Simulation summary

rhombohedral barium zirconium borate (space group R-3c) by r2SCAN+rVV10 → energy of formation -3.22 eV per atom
triclinic CuCo2(AsO4)2 (space group P-1) by HSE06 → sizes of the largest moments within atomic spheres (Co) 2.59 μB, sizes of the largest moments within atomic spheres (Cu) 0.75 μB
RbKPuO4 (space group Cmcm) by r2SCAN → electron density of states mass 4.9 m_e, effective density of conduction states at 300 K 2.7e+20 per cm³, distance to the next conduction band of its spin 0.13 eV, hole mass 7.1 m_e, hole density of states mass 7.8 m_e, effective density of valence states at 300 K 5.5e+20 per cm³
magnesium metagermanate ilmenite by r2SCAN → quadrupole coupling size (Ge) 8.57 MHz, highest NQR line (Ge) 1.43 MHz, field gradient Vzz (O) -7.38 ×10²¹ V/m², field gradient's asymmetry (O) 0.71, quadrupole coupling size (O) 4.57 MHz, highest NQR line (O) 1.27 MHz
Sc3PdGa3Si2 (space group P-62m) by r2SCAN → reflectance (450 nm) 53 %, reflectance (550 nm) 52 %, reflectance (633 nm) 52 %, reflectance (650 nm) 51 %
tetragonal Nb2Rh9Pd (space group P4/mmm) by r2SCAN → quadrupole coupling size (Pd) 27.0 MHz, highest NQR line (Pd) 8.11 MHz
monoclinic Cu2GaS3 (space group Cc) by HSE06 → calculated band gap 0.00 eV
γ-MoNi3 by r2SCAN → resistivity at 300 K of a square wire 8 nm wide in r2SCAN, with any correction for spin-orbit coupling 13.4 μΩ cm, Drude lifetime of the electrons at 300 K in r2SCAN, with any correction for spin-orbit coupling 14.7 fs, phonon-limited resistivity at 77 K by Ziman's formula in r2SCAN, with any correction for spin-orbit coupling 2.45 μΩ cm, plasma energy in r2SCAN, with any correction for spin-orbit coupling 3.93 eV, rise of the phonon-limited resistivity with temperature at 300 K in r2SCAN, with any correction for spin-orbit coupling 0.380 % per K, ratio of the highest to the lowest resistivity by direction in r2SCAN, with any correction for spin-orbit coupling 6.20